Calculations on HfZr2S6 (C2/m) with PBE+D3(BJ) yield an a-axis lattice constant of 13.05 Å, a unit cell dimension b of 3.623 Å, a lattice parameter c of 8.487 Å and an angle β between the conventional lattice vectors a and c of 103.6 degrees.

With r2SCAN, we obtain for O13S4Sr (#1) an E_form of -1.57 eV atom⁻¹.

With r2SCAN+rVV10, we obtain for BrCl2RbSc (#63) a V/N of 27.7 Å³/atom.

Calculations on ThMg4As4 (P-3m1) with r2SCAN+rVV10 yield an E_form of -0.84 eV atom⁻¹.

With PBEsol, we obtain for rock-salt YS (Fm-3m) (+1.6% biaxial strain in the (001) plane) (remark: doubtful) an electrical resistivity at 300 K of 23.6 micro-ohm cm.

With r2SCAN+rVV10, we obtain for Cs10Fe2O3Te5 (#164) a largest site-resolved magnetic moment of 3.40 μB, a magnetization of 0.00 T and a min(E_non-FM) − EFM of -451 meV per magnetic atom.

Calculations on AsPRu (#31) with HSE06 yield a calculated energy band gap of 1.01 eV. Measurements on AsPRu (phase not stated) find a band gap of 0.8 eV.

Calculations on H6K2SiSn (#6) with r2SCAN+rVV10 yield a density of 2.27 g/cc, a decomposition energy (negative if stable) of 85 meV atom⁻¹ and a cohesive energy per atom of 2.57 eV atom⁻¹.

Calculations on ordered In0.5Al0.5P (#156) with RPBE (remark: without LO-TO splitting) yield a maximum zone-center phonon frequency (no LO-TO splitting) of 395 cm^-1.

With PBEsol, we obtain for F on the O site (site 1 of 9) in La5O9Y (#8) (1 in 18) a substitution energy E_sub of 0.71 eV.

Calculations on HgNa2O2 (#139) with r2SCAN yield a conduction-band effective mass of 0.66 m₀.

Calculations on Li2Si3Zn(11-20) surface (#156) (8.1 Å film) with PBEsol yield a vacuum work function of 4.12 eV.

With PBEsol, Reuss's bound at 300 K, we obtain for La7Lu (#225) a BR (300 K, PBEsol) of 28.9 GPa.

Calculations on ordered Mo0.5W0.5Si2 (#65) with PBEsol yield a calculated energy band gap of 0.00 eV.

With r2SCAN, we obtain for Li2O6SiTe (#146) a density of 4.48 g/cc, a decomposition energy (negative if stable) of 36 meV atom⁻¹ and a cohesive energy per atom of 4.76 eV atom⁻¹.

Calculations on Br4CLu2N2 (#12) with HSE06 yield a calculated energy band gap of 4.34 eV.